According to DFT (r2SCAN), Ir3 Mg2 Ti1 (Cmmm) has a Ti 3d electron count per atom (filled states) of 2.8, a barycentre of the filled part of the Ti 3d band referenced to the Fermi energy of -2.79 eV, an Ir 5d electron count per atom (filled states) of 8.3 and a barycentre of the filled part of the Ir 5d band referenced to the Fermi energy of -2.63 eV.
According to DFT (r2SCAN), Co1 Ge2 Tm1 (Cmcm) has a Ge 4p electron count per atom (filled states) of 2.9 and a barycentre of the filled part of the Ge 4p band referenced to the Fermi energy of -3.68 eV.
According to r2SCAN+rVV10, C20H44N4NiO4P2S4 (P-1) has a N 2p electron count per atom (filled states) of 3.8, a centre of gravity of the occupied N 2p states with respect to the top of the valence band of -6.01 eV, a H 1s electron count per atom (filled states) of 0.6, a centre of gravity of the occupied H 1s states with respect to the top of the valence band of -5.71 eV, a Ni 3d electron count per atom (filled states) of 8.7 and a centre of gravity of the occupied Ni 3d states with respect to the top of the valence band of -0.93 eV.
According to DFT (r2SCAN), Au4 Ba3 Ge4 (Immm) has a Ge 4p electron count per atom (filled states) of 3.4 and a barycentre of the filled part of the Ge 4p band referenced to the Fermi energy of -2.57 eV.
At the r2SCAN+rVV10 level, C14H18N2OS (P-1) shows a N 2p electron count per atom (filled states) of 3.7, a centre of gravity of the occupied N 2p states with respect to the top of the valence band of -6.32 eV, a S 3p electron count per atom (filled states) of 4.4 and a centre of gravity of the occupied S 3p states with respect to the top of the valence band of -1.27 eV.
According to DFT (r2SCAN), La5Ge2C2 (Pbam) has a La 5d electron count per atom (filled states) of 2.0, a barycentre of the filled part of the La 5d band referenced to the Fermi energy of -2.02 eV, a La 4f electron count per atom (filled states) of 0.2, a barycentre of the filled part of the La 4f band referenced to the Fermi energy of -1.52 eV, a Ge 4s electron count per atom (filled states) of 1.4 and a barycentre of the filled part of the Ge 4s band referenced to the Fermi energy of -7.75 eV.
According to DFT (r2SCAN), Ba1 Bi1 O6 Sr1 Y1 (F-43m) has a Ba 5p electron count per atom (filled states) of 5.9, a centre of gravity of the occupied Ba 5p states with respect to the top of the valence band of -10.74 eV, an Y 4d electron count per atom (filled states) of 1.4, a centre of gravity of the occupied Y 4d states with respect to the top of the valence band of -2.26 eV, a Bi 6s electron count per atom (filled states) of 0.9 and a centre of gravity of the occupied Bi 6s states with respect to the top of the valence band of -8.15 eV.
At the DFT (r2SCAN) level, Pd1 Pt1 Ti2 (P4/mmm) shows a Ti 3d electron count per atom (filled states) of 2.8, a barycentre of the filled part of the Ti 3d band referenced to the Fermi energy of -2.00 eV, a Pd 4d electron count per atom (filled states) of 9.2, a barycentre of the filled part of the Pd 4d band referenced to the Fermi energy of -3.93 eV, a Pt 5d electron count per atom (filled states) of 8.9 and a barycentre of the filled part of the Pt 5d band referenced to the Fermi energy of -4.11 eV.
According to DFT (r2SCAN), YMnS3 (Pnma) has an Y 4d electron count per atom (filled states) of 1.8, a Mn 3d electron count per atom (filled states) of 5.3, a barycentre of the filled part of the Mn 3d band referenced to the Fermi energy of -3.55 eV, a S 3p electron count per atom (filled states) of 4.8 and a barycentre of the filled part of the S 3p band referenced to the Fermi energy of -3.48 eV.
According to r2SCAN+U, Co1 F9 K3 Mg2 (P-3m1) has a K 3p electron count per atom (filled states) of 6.0, a centre of gravity of the occupied K 3p states with respect to the top of the valence band of -11.60 eV, a Co 3d electron count per atom (filled states) of 7.1, a centre of gravity of the occupied Co 3d states with respect to the top of the valence band of -2.12 eV, a F 2p electron count per atom (filled states) of 5.8 and a centre of gravity of the occupied F 2p states with respect to the top of the valence band of -3.57 eV.
At the r2SCAN+rVV10 level, Ga1 Sb2 Y6 (P-62m) shows a Sb 5s electron count per atom (filled states) of 1.5, a barycentre of the filled part of the Sb 5s band referenced to the Fermi energy of -10.09 eV, a Sb 5p electron count per atom (filled states) of 3.8 and a barycentre of the filled part of the Sb 5p band referenced to the Fermi energy of -3.35 eV.
According to r2SCAN+U, Mg2 Mn1 O6 Sn1 (R3) has an O 2p electron count per atom (filled states) of 5.2 and a centre of gravity of the occupied O 2p states with respect to the top of the valence band of -2.06 eV.
At the r2SCAN+rVV10 level, Br6 Cs1 Tl5 (C2/m) shows a Cs 5p electron count per atom (filled states) of 6.0, a centre of gravity of the occupied Cs 5p states with respect to the top of the valence band of -7.42 eV, a Tl 6s electron count per atom (filled states) of 1.9, a centre of gravity of the occupied Tl 6s states with respect to the top of the valence band of -3.74 eV, a Tl 6p electron count per atom (filled states) of 0.8 and a Br 4p electron count per atom (filled states) of 5.4.
According to DFT (r2SCAN), Ba2 F5 O8 Si2 Y3 (Pba2) has an O 2p electron count per atom (filled states) of 5.1, a centre of gravity of the occupied O 2p states with respect to the top of the valence band of -1.95 eV, a F 2p electron count per atom (filled states) of 5.6 and a centre of gravity of the occupied F 2p states with respect to the top of the valence band of -3.31 eV.
At the r2SCAN+rVV10 level, C22H32NiO4P2S4 (P-1) shows a P 3p electron count per atom (filled states) of 1.7, a centre of gravity of the occupied P 3p states with respect to the top of the valence band of -6.14 eV, an O 2p electron count per atom (filled states) of 4.4, a centre of gravity of the occupied O 2p states with respect to the top of the valence band of -5.43 eV, a S 3p electron count per atom (filled states) of 4.5 and a centre of gravity of the occupied S 3p states with respect to the top of the valence band of -2.97 eV.
According to r2SCAN+rVV10, C4H4ClN3 (P21/c) has a Cl 3p electron count per atom (filled states) of 5.1 and a centre of gravity of the occupied Cl 3p states with respect to the top of the valence band of -3.62 eV.
At the DFT (r2SCAN) level, BaCoIrAs2 (I-4m2) shows an As 4s electron count per atom (filled states) of 1.7, a barycentre of the filled part of the As 4s band referenced to the Fermi energy of -11.93 eV, an As 4p electron count per atom (filled states) of 3.9 and a barycentre of the filled part of the As 4p band referenced to the Fermi energy of -4.24 eV.
At the DFT (r2SCAN) level, LaRuZnGa2 (P4/mmm) shows a La 5d electron count per atom (filled states) of 2.3, a barycentre of the filled part of the La 5d band referenced to the Fermi energy of -2.24 eV, a La 4f electron count per atom (filled states) of 0.2, a barycentre of the filled part of the La 4f band referenced to the Fermi energy of -1.59 eV, a Ru 4d electron count per atom (filled states) of 7.7 and a barycentre of the filled part of the Ru 4d band referenced to the Fermi energy of -2.72 eV.
According to r2SCAN+U+rVV10, CsZn2CrI8 (R-3) has a Cs 5p electron count per atom (filled states) of 6.0, a centre of gravity of the occupied Cs 5p states with respect to the top of the valence band of -7.60 eV, a Zn 3d electron count per atom (filled states) of 10, a centre of gravity of the occupied Zn 3d states with respect to the top of the valence band of -6.49 eV, a Cr 3d electron count per atom (filled states) of 4.7 and a centre of gravity of the occupied Cr 3d states with respect to the top of the valence band of -2.74 eV.
At the DFT (r2SCAN) level, Co3 Cr1 Ni2 (C2/m) shows a Cr 3d electron count per atom (filled states) of 5.0, a barycentre of the filled part of the Cr 3d band referenced to the Fermi energy of -2.86 eV, a Co 3d electron count per atom (filled states) of 7.8, a barycentre of the filled part of the Co 3d band referenced to the Fermi energy of -2.90 eV, a Ni 3d electron count per atom (filled states) of 8.8 and a barycentre of the filled part of the Ni 3d band referenced to the Fermi energy of -2.39 eV.
According to r2SCAN+U+rVV10, Cl2 H2 Mn1 (C2/m) has a Mn 3d electron count per atom (filled states) of 5.2, a centre of gravity of the occupied Mn 3d states with respect to the top of the valence band of -2.81 eV, a H 1s electron count per atom (filled states) of 1.0, a centre of gravity of the occupied H 1s states with respect to the top of the valence band of -3.67 eV, a Cl 3p electron count per atom (filled states) of 5.6 and a centre of gravity of the occupied Cl 3p states with respect to the top of the valence band of -2.60 eV.
According to DFT (r2SCAN), Pd1 Rh3 Sb2 (Pmc21) has a Sb 5p electron count per atom (filled states) of 3.1 and a barycentre of the filled part of the Sb 5p band referenced to the Fermi energy of -4.83 eV.
At the DFT (r2SCAN) level, Nb1 Rh1 Zn2 (F-43m) shows a Nb 4d electron count per atom (filled states) of 4.8, a barycentre of the filled part of the Nb 4d band referenced to the Fermi energy of -2.29 eV, a Rh 4d electron count per atom (filled states) of 8.4, a barycentre of the filled part of the Rh 4d band referenced to the Fermi energy of -2.82 eV, a Zn 3d electron count per atom (filled states) of 9.9 and a barycentre of the filled part of the Zn 3d band referenced to the Fermi energy of -7.35 eV.
According to DFT (r2SCAN), Bi1 La6 Zn5 (Cmmm) has a La 5d electron count per atom (filled states) of 2.6, a barycentre of the filled part of the La 5d band referenced to the Fermi energy of -1.56 eV, a La 4f electron count per atom (filled states) of 0.2, a barycentre of the filled part of the La 4f band referenced to the Fermi energy of -1.02 eV, a Zn 3d electron count per atom (filled states) of 9.9 and a barycentre of the filled part of the Zn 3d band referenced to the Fermi energy of -7.09 eV.
At the DFT (r2SCAN) level, Ge1 La2 Pt4 Zn3 (P-4m2) shows a La 5d electron count per atom (filled states) of 2.2, a barycentre of the filled part of the La 5d band referenced to the Fermi energy of -2.89 eV, a La 4f electron count per atom (filled states) of 0.2, a barycentre of the filled part of the La 4f band referenced to the Fermi energy of -2.17 eV, a Pt 5d electron count per atom (filled states) of 9.2 and a barycentre of the filled part of the Pt 5d band referenced to the Fermi energy of -3.37 eV.
At the DFT (r2SCAN) level, Pd15AuIn4 (P4/mmm) shows a Pd 4d electron count per atom (filled states) of 9.4, a barycentre of the filled part of the Pd 4d band referenced to the Fermi energy of -2.45 eV, an Au 5d electron count per atom (filled states) of 9.7, a barycentre of the filled part of the Au 5d band referenced to the Fermi energy of -4.21 eV, an In 5s electron count per atom (filled states) of 1.1 and a barycentre of the filled part of the In 5s band referenced to the Fermi energy of -6.11 eV.
At the DFT (r2SCAN) level, As2 Ba2 O9 Te1 (P-1) shows a Ba 5p electron count per atom (filled states) of 5.9, a centre of gravity of the occupied Ba 5p states with respect to the top of the valence band of -10.09 eV, an As 4s electron count per atom (filled states) of 0.5, a centre of gravity of the occupied As 4s states with respect to the top of the valence band of -7.90 eV, an As 4p electron count per atom (filled states) of 1.2 and a centre of gravity of the occupied As 4p states with respect to the top of the valence band of -4.26 eV.
At the DFT (r2SCAN) level, LaSbO (C2/m) shows a La 5d electron count per atom (filled states) of 1.4, a barycentre of the filled part of the La 5d band referenced to the Fermi energy of -4.69 eV, a La 4f electron count per atom (filled states) of 0.2, a barycentre of the filled part of the La 4f band referenced to the Fermi energy of -4.05 eV, a Sb 5s electron count per atom (filled states) of 1.7 and a barycentre of the filled part of the Sb 5s band referenced to the Fermi energy of -9.55 eV.
According to DFT (r2SCAN), F6 Ga1 Li1 Na2 (P21/c) has a Ga 4s electron count per atom (filled states) of 0.4, a centre of gravity of the occupied Ga 4s states with respect to the top of the valence band of -4.44 eV, a Ga 4p electron count per atom (filled states) of 0.6, a centre of gravity of the occupied Ga 4p states with respect to the top of the valence band of -2.54 eV, a F 2p electron count per atom (filled states) of 5.7 and a centre of gravity of the occupied F 2p states with respect to the top of the valence band of -1.06 eV.
According to DFT (r2SCAN), Eu1 In4 (C2/m) has a Eu 5d electron count per atom (filled states) of 1.6, a barycentre of the filled part of the Eu 5d band referenced to the Fermi energy of -3.02 eV, a Eu 4f electron count per atom (filled states) of 6.9, a barycentre of the filled part of the Eu 4f band referenced to the Fermi energy of -0.54 eV, an In 5s electron count per atom (filled states) of 1.1 and a barycentre of the filled part of the In 5s band referenced to the Fermi energy of -5.79 eV.
According to DFT (r2SCAN), Cr1 Fe2 Pt9 (P4/mmm) has a Cr 3d electron count per atom (filled states) of 4.9, a barycentre of the filled part of the Cr 3d band referenced to the Fermi energy of -1.97 eV, a Fe 3d electron count per atom (filled states) of 6.4, a barycentre of the filled part of the Fe 3d band referenced to the Fermi energy of -4.13 eV, a Pt 5d electron count per atom (filled states) of 9.0 and a barycentre of the filled part of the Pt 5d band referenced to the Fermi energy of -3.67 eV.
According to DFT (r2SCAN), Ba4 F6 O1 (P42/nmc) has a Ba 5p electron count per atom (filled states) of 5.9, a centre of gravity of the occupied Ba 5p states with respect to the top of the valence band of -10.64 eV, an O 2p electron count per atom (filled states) of 5.5, a centre of gravity of the occupied O 2p states with respect to the top of the valence band of -0.07 eV, a F 2p electron count per atom (filled states) of 5.8 and a centre of gravity of the occupied F 2p states with respect to the top of the valence band of -3.32 eV.